Calculations on Hf2TeO6 (space group P-31m) with r2SCAN+rVV10 yield a total magnetic moment per formula unit of 0.00 μB. With r2SCAN+U, we obtain for Cr2O3F (space group Cc) a total magnetic moment per formula unit of 5.00 μB. With HSEsol, we obtain for Cu3TaTe3S (space group R3m) a total magnetic moment per formula unit of 0.00 μB. With r2SCAN meta-GGA, we obtain for TiPd5Hg2 (space group I4/mmm) a total magnetic moment per formula unit of 0.00 μB. Calculations on ZrCuAuSn (space group P6_3mc) with r2SCAN meta-GGA yield a total magnetic moment per formula unit of 0.00 μB. With r2SCAN meta-GGA, we obtain for La3Al4Si6 (space group P-3m1) a total magnetic moment per formula unit of 0.00 μB. With GAM, we obtain for Ni7Pb (space group Fm-3m) (remark: another spin order may be lower) a total magnetic moment per formula unit of 2.95 μB. Calculations on chalcopyrite CuGaTe2 with HSE06 hybrid DFT yield a total magnetic moment per formula unit of 0.00 μB. Calculations on CuRuCoNi (space group F-43m) with DFT (PBEsol) (remark: another spin order may be lower) yield a total magnetic moment per formula unit of 3.68 μB. Calculations on perovskite BaZrS3 with DFT (PBE) yield a total magnetic moment per formula unit of 0.00 μB. With r2SCAN+rVV10, we obtain for 3R-MoS2 (space group R3m) a total magnetic moment per formula unit of 0.00 μB. With r2SCAN+rVV10, we obtain for AgRh2Ir3Sb4Te2Se6 (space group P-1) a total magnetic moment per formula unit of 0.00 μB.